Calculated properties

| Crystal | Symmetry | Functional | Remark | Result |
|---|---|---|---|---|
| Zr3Pd4Sb4 (zirconium palladium antimonide) | I-42m | DFT (r2SCAN) | signs depend on the cell's orientation | r41^ion -0.56 pm/V; r63^ion -0.56 pm/V |
| Ag2BeSnSe4 | I-42m | HSE06 + SOC | - | ratio of electrical conductivity to relaxation time at 600 K without doping 0.0058 ×10¹⁸ per Ω m s; ratio of electrical conductivity to relaxation time at 900 K without doping 0.10 ×10¹⁸ per Ω m s |
| PtSeS | C2/m | r2SCAN+rVV10 | - | bulk-to-shear modulus ratio 1.88; longitudinal speed of sound 3.10 km/s; transverse speed of sound 1.73 km/s; v_m 1.93 km/s; Debye temperature T_D 207 K; minimum lattice contribution to the thermal conductivity 0.47 W/m-K |
| Y2NiCoO6 (yttrium nickel cobalt oxide) | R-3 | r2SCAN+U | - | yttrium 4d occupation number per atom 1.2; occupied Y 4d band center relative to the valence band maximum -3.49 eV; nickel 3d occupation number per atom 8.1; occupied Ni 3d band center relative to the valence band maximum -3.13 eV; cobalt 3d occupation number per atom 6.9; occupied Co 3d band center relative to the valence band maximum -4.01 eV |